At the PET-OMAD-S (machine-learned potential) level, Be2CaN2 (I4/mcm) shows a 298.15 K entropy of 67.45 J/(mol K).
At the r2SCAN meta-GGA level, GaMg2Pt3 (R-3m) shows an energy above hull (E_hull) of 46 meV atom⁻¹, a cohesive energy of the solid of 4.69 eV per atom, a DOS at EF of 0.23 per eV per atom, an unenhanced Sommerfeld coefficient γ of 3.30 mJ/(mol K²), a volumetric mass density of 11.74 g/cm^3 and an E_form (SOC) of -0.785 eV per atom.
According to r2SCAN meta-GGA, AgCa6Mg3 (P21/m) has an energy above hull (E_hull) of 53 meV atom⁻¹, a cohesive energy of the solid of 2.13 eV per atom, a DOS at EF of 0.88 per eV per atom, an unenhanced Sommerfeld coefficient γ of 20.7 mJ/(mol K²) and a volumetric mass density of 2.16 g/cm^3.
At the PBEsol+DMFT level, Cu3MoTe4 (P-43m) shows a Sommerfeld coefficient of 22.088 mJ/(mol K²).
According to PBEsol+DMFT, CaORh (P42/mmc) (on the lattice of CaRhN) has a Sommerfeld coefficient of 8.796 mJ/(mol K²).
At the r2SCAN meta-GGA level, Pt8Zr (I4/mmm) shows an energy above hull (E_hull) of 0.0 meV atom⁻¹, a cohesive energy of the solid of 6.23 eV per atom, a DOS at EF of 0.93 per eV per atom, an unenhanced Sommerfeld coefficient γ of 19.62 mJ/(mol K²), a volumetric mass density of 19.39 g/cm^3 and an E_form (SOC) of -0.520 eV per atom.
According to PBEsol+DMFT, the (110) surface of Pt3PdNi4 (P4mm) (3.8 Å film) has a Sommerfeld coefficient of 90.16 mJ/(mol K²).
At the r2SCAN meta-GGA level, Al2Co3Ga (P-3m1) shows a direction-averaged CLTE at 300 K of 9.202 ×10⁻⁶ K⁻¹, a heat-capacity-weighted average of the mode Grüneisen parameters at 300 K of 1.711, a heat capacity at constant pressure (300 K) of 134.46 J/(mol K) and a 298.15 K entropy of 138.24 J/(mol K).
At the r2SCAN meta-GGA level, Mg3Rh4As (I4/mmm) shows an energy above hull (E_hull) of 3 meV atom⁻¹, a cohesive energy of the solid of 4.31 eV per atom, a DOS at EF of 0.20 per eV per atom, an unenhanced Sommerfeld coefficient γ of 3.84 mJ/(mol K²) and a volumetric mass density of 8.14 g/cm^3.
According to r2SCAN+U, GdNi7O12 (Im-3) has an energy above hull (E_hull) of 64 meV atom⁻¹, a DOS at EF of 0.16 per eV per atom, an unenhanced Sommerfeld coefficient γ of 7.4 mJ/(mol K²) and a volumetric mass density of 6.75 g/cm^3.
At the PBEsol+DMFT level, AgCo4Ni3 (P3m1) (-1.5% biaxial strain in the (0001) plane) shows a Sommerfeld coefficient of 86.32 mJ/(mol K²).
At the r2SCAN+rVV10 level, non-crystalline Ta2O5-BaO-Ga2O3-GeO2 (29 mol% BaO, 18.3 mol% GeO2 and 13 mol% Ga2O3, balance Ta2O5) (remark: a learned potential made the glass) shows a vibrational entropy S_vib at 300 K of 2.62 k_B per atom and an energy of zero-point motion of 68.7 meV atom⁻¹.